When CsNaUCl6 in P-31c is calculated with r2SCAN+U, the V_zz(Cs) is -3.43 ×10²¹ V/m², the (V_xx − V_yy)/V_zz at the Cs site is 0.00, the absolute value of the nuclear quadrupole coupling constant of cesium is 0.285 MHz, the frequency of the uppermost Cs NQR line is 0.061 MHz, the V_zz(Na) is 0.074 ×10²¹ V/m² and the (V_xx − V_yy)/V_zz at the Na site is 0.00.